DFT results

* Sr2FeInO5 (Cmc21): r2SCAN+U VB1–VB2 splitting in the spin channel of the VBM 0.00 eV
* O6PdPtTe (P-31c): r²SCAN VB1–VB2 splitting in the spin channel of the VBM 0.00 eV